formula & symmetry & system & theory & remark & result \\
\hline
NaGeSbO5 & Pna21 & - & r2SCAN & - & bandgap (r2SCAN, SOC not included) 3.34 eV \\
Ba2MgMoO6 & Fm-3m & (111) surface, ending in half a plane of Mg over BaO3, from the bulk band edges & r2SCAN & - & CBM depth below vacuum 1.7 eV \\
tetragonal ScVO$_{4}$ (101) on a hexagonal BN (0001) substrate & - & - & r2SCAN+rVV10 & - & work of separation W$_{sep}$ 0.421 J/m^2; smallest cross-interface atomic separation 2.72 Å; interfacial dipole 0.498 eV \\
melt-quenched amorphous Ni$_{51}$Cu$_{30}$P$_{19}$ & - & - & r2SCAN & a learned potential made the glass & dens. 8.13 g/cm³ \\
CsNpTiTe$_{5}$ & Pmma, No. 51 & - & r2SCAN+rVV10 & - & ΔE$_{f}$ -1.1 eV atom⁻¹ \\
InMoO6 & P21/m & - & r2SCAN+rVV10 & the magnetic order is undecided & largest site-resolved magnetic moment 0.57 μ_B; saturation magnetic polarisation J$_{s}$ 0.00 T; energy of the lowest non-ferromagnetic order relative to the ferromagnetic state -4 meV per magnetic atom \\
Ni$_{9}$SiSb$_{2}$ & P4/mmm, No. 123 & - & r2SCAN & - & shear modulus μ 82.0 GPa; elastic modulus 217 GPa; transverse contraction ratio 0.32; mass per unit volume 9.34 g/cm³; hydrostatic bulk modulus 201 GPa; universal anisotropy index A^U 0.12 \\
hafnium zirconate (HfZrO$_{4}$) & Pc, No. 7 & F–vacancy complex ($\mathrm{F_{O}}$–$\mathrm{V_{Hf}}$), ordered alloy phase & HSE06 & the host may rearrange around F_O–v_Hf(0); F_O–v_Hf can rearrange into a lower defect & total magnetic moment in charge state 0 1 μ_B \\
Hf$_{2}$CoRhAs$_{2}$ & Pm, No. 6 & - & r2SCAN & - & average volume per atom 17 Å³/atom \\
SrCuScSe$_{3}$ & Cmcm, No. 63 & - & r2SCAN & - & hole effective mass along [100] 0.31 m_e; effective mass of holes in the c direction 0.98 m_e; hole effective mass along the b axis 1.8 m_e \\
TbTmS$_{2}$Br$_{2}$ & Pmm2, No. 25 & - & r2SCAN+rVV10 shifted to the HSE06 gap & 4f levels left out & E$_{onset}$ (direct absorption, α = 1/μm) 4.26 eV; calculated onset energy in excess of the band gap E$_{g}$ 0.51 eV; E$_{onset}$ (direct absorption, α = 10/μm) 4.38 eV; coefficient of direct absorption for 589 nm light 0.00 per μm; ideal solar cell efficiency for a 0.5 μm thick absorber with direct absorption only 0.0 % \\
ZrPdCuAl & P6$_{3}$mc, No. 186 & - & r2SCAN & - & Al 3p PDOS per atom integrated over occupied states 2.5; Al 3p-band center vs. E$_{F}$ (occupied states) -2.92 eV \\